Sr2Zn3In (Fmmm) by r²SCAN → lightness (L*) 84, color coordinate a* -2, colour coordinate b* 28, C* (CIELAB color) 28